DFT results

When Cm2SeF4 [R-3m] is calculated with DFT (r2SCAN), the calculated direct band gap is 3.15 eV.